First-principles data

Q: What does r2SCAN+rVV10 give for monoclinic C7H4N2O2S2 in P21/c, no. 14?
A: The hole effective mass at 14° from the a* axis is 13 m_e, the valence-band hole effective mass at an angle of 14° to c is 28 m_e and the effective hole mass parallel to b is 34 m_e.